Compound & Symmetry & Method & net moment m per formula unit [μ_B] \\
\hline
RbCu2I3 & Cmcm & r²SCAN+rVV10 & 0.00 \\